Simulation summary

Task: estimate the HSE06 with spin–orbit coupling result for the GaAs/In0.3125Al0.6875As0.6875P0.3125 interface on GaAs(001).
Answer: electron barrier from the first layer into the second 0.185 eV, hole barrier from the first layer into the second 0.410 eV, calculated first layer's gap 1.304 eV and calculated second layer's gap 1.899 eV

Task: estimate the a dielectric-dependent hybrid with spin–orbit coupling result for the SrSnO3/KNb0.75Ta0.25O3 interface on NdScO3(001) (remark: this method failed a lab check: barrier for electrons).
Answer: electron barrier from the first layer into the second -0.787 eV

Q: What does HSE06 with spin–orbit coupling give for GaAs/In0.4375Al0.1875Ga0.375P on GaAs(110)?
A: The electron barrier from the first layer into the second is 0.296 eV, the hole barrier from the first layer into the second is 0.584 eV, the calculated first layer's gap is 1.304 eV and the calculated second layer's gap is 2.184 eV.

Q: What does HSE06 with spin–orbit coupling give for Si0.71875Ge0.28125/Si0.25Ge0.75 on Ge(001)?
A: The electron barrier from the first layer into the second is 0.466 eV, the hole barrier from the first layer into the second is -0.234 eV, the calculated first layer's gap is 0.556 eV and the calculated second layer's gap is 0.788 eV.

Q: What does HSE06 with spin–orbit coupling give for the AlAs/In0.125Ga0.875As0.6875P0.3125 interface on GaAs(001)?
A: The electron barrier from the first layer into the second is -0.063 eV, the hole barrier from the first layer into the second is -0.469 eV, the calculated first layer's gap is 1.971 eV and the calculated second layer's gap is 1.439 eV.

Q: What does a dielectric-dependent hybrid with spin–orbit coupling give for β-Ga2O3/β-Al1.25In0.5Ga0.25O3 on β-Ga2O3(010)?
A: The electron barrier from the first layer into the second is 0.429 eV, the calculated first layer's gap is 5.04 eV and the calculated second layer's gap is 5.59 eV.

Q: What does a dielectric-dependent hybrid with spin–orbit coupling give for the K0.5Na0.5Ta0.75Nb0.25O3/LaSc0.25Al0.75O3 interface on K0.5Na0.5Ta0.75Nb0.25O3(001) (remark: this method failed a lab check: barrier for electrons)?
A: The electron barrier from the first layer into the second is 2.534 eV.

Task: estimate the HSE06 with spin–orbit coupling result for Si0.09375Ge0.90625/GaAs on GaAs(110) (remark: this method failed a lab check: barrier for electrons).
Answer: electron barrier from the first layer into the second 0.027 eV